Calculated properties

Cs2AgV2O7 [Imm2] was studied in DFT-r2SCAN, where its largest local moment equals 0.41 μB and its magnetic polarization J equals 0.00 T.